DFT results

With r2SCAN with spin–orbit coupling, we obtain for p-type carriers in C₄H₅LiO₂ (C2/c) a thermopower at 900 K for a doping level of 1e+18 cm⁻³ of 729 μV/K, a thermopower at 900 K for a doping level of 1e+19 cm⁻³ of 531 μV/K, a thermopower at 900 K for a doping level of 1e+20 cm⁻³ of 333 μV/K and a thermopower at 900 K for a doping level of 1e+21 cm⁻³ of 138 μV/K.
Calculations on TaPt₂ (Cmcm) (at a temperature of 300 K) with r²SCAN yield a median free path of the heat carriers of 10 nm, a median v_g (heat carriers) of 2.0 km/s and a κ-weighted median phonon relaxation time of 4.3 ps.
Calculations on Ba₃Zn₅In₂O₁₁ (F-43m) (at a temperature of 300 K) with r²SCAN yield a 50% quantile of the κ_L-weighted phonon frequency distribution for a 100 nm grain size of 46 cm⁻¹ and a 90% quantile of the κ_L-weighted phonon frequency distribution for a 100 nm grain size of 125 cm⁻¹.
Calculations on HfZrBi4 (P2/m) with r2SCAN+rVV10 yield an energy of exfoliation of 25.2 meV/Å², an energy cost per atom of exfoliating a layer of 82 meV atom⁻¹, a single-layer electronic density of states at the Fermi energy of 0.37 per eV per atom, a Φ_monolayer of 4.40 eV and a vertical distance between the top and bottom atoms of a layer of 4.98 Å.
Calculations on Eu₂TeI₂ (R-3m) with r2SCAN+rVV10 yield an effective density of states in the valence band at room temperature of 3e+20 per cm³, a ΔE to next VB (same spin) of 0.00 eV and a splitting between the highest spin-up and highest spin-down valence states of 2.27 eV.
Calculations on HoAl₃C₃ (P6₃/mmc) with r²SCAN yield a 11 component of the elastic stiffness tensor in Voigt notation of 373 GPa, a 12 component of the elastic stiffness tensor in Voigt notation of 85.4 GPa, a 13 component of the elastic stiffness tensor in Voigt notation of 69.9 GPa, a 33 component of the elastic stiffness tensor in Voigt notation of 340 GPa and a 44 component of the elastic stiffness tensor in Voigt notation of 159 GPa.
With PBEsol+DMFT, we obtain for manganese monogermanide (P2₁3) (under biaxial strain of +2% in the (111) plane) a largest persistent d-electron local moment in the paramagnet of 1.491 μB, a maximum short-time (τ = 0) d-shell moment of 2.402 μB and a quasiparticle mass renormalisation of 3.119.
With r2SCAN+rVV10, we obtain for a-Al₀.₅₁Si₀.₃₇P₀.₁₂Ox (remark: a learned potential made the glass) a Cahill-Pohl lower limit to the thermal conductivity at room temperature of 1.2 W/(m K), a Cahill-Pohl minimum thermal conductivity at high temperature of 1.4 W/(m K), a longitudinal sound velocity of 6.46 km/s and a shear wave velocity of 3.73 km/s.
With HSE06, we obtain for NaAgInF6 (P42nm) a calculated energy band gap of 2.50 eV.
Calculations on Hf₂TaPd (P4/mmm) with r²SCAN yield a ħω_p of 5.19 eV, an RMS Fermi velocity of 5.44 ×10⁵ m/s, an electrical resistivity times electron MFP of 10.2 ×10⁻¹⁶ Ω m², a min. plasma freq. of 3.64 eV, a maximum plasma frequency of 5.81 eV and a product of bulk resistivity and mean free path (ρ_0λ) along the optimal axis of 8.33 ×10⁻¹⁶ Ω m².
Calculations on La₄GeSi₃ (Pmm2) with r²SCAN yield a mean Bader charge on lanthanum atoms of 1.21 e, a mean Bader charge on germanium atoms of -1.26 e and a mean Bader charge on silicon atoms of -1.19 e.
Calculations on Ca2LaIr2 (Immm) with r²SCAN yield a ħω_p of 3.58 eV, an RMS Fermi velocity of 5.03 ×10⁵ m/s, an electrical resistivity times electron MFP of 21.2 ×10⁻¹⁶ Ω m², a min. plasma freq. of 2.69 eV, a maximum plasma frequency of 4.62 eV and a product of bulk resistivity and mean free path (ρ_0λ) along the optimal axis of 14.5 ×10⁻¹⁶ Ω m².
With r2SCAN+U, we obtain for Mg₇NiO₈ (P4/mmm) (at a temperature of 600 K) a frequency below which phonons contribute 50% of κ_L of 106 cm⁻¹ and a frequency below which phonons contribute 90% of κ_L of 360 cm⁻¹.
With r2SCAN+U, we obtain for TiTaO₄ (Pc) a calculated energy band gap of 1.37 eV.
Calculations on Rb₂SrMgBr₆ (P2₁/c) with r2SCAN+rVV10 yield an energy above hull (E_hull) of 25 meV atom⁻¹, an atomization energy per atom of 3.47 eV per atom and a calculated density of 3.78 g cm⁻³.
With HSE06, we obtain for a vanadium dopant on an Ag site in BaAgTeF (P4/nmm) a (2+/+) level relative to the valence band maximum of 0.07 eV, a (2+/+) level's depth below the conduction band minimum of 2.45 eV, a (+/0) level relative to the valence band maximum of 1.39 eV, a donor ionization energy (+/0) of 1.13 eV, an acceptor ionization energy (0/-) of 2.34 eV and a (0/-) level's depth below the conduction band minimum of 0.18 eV.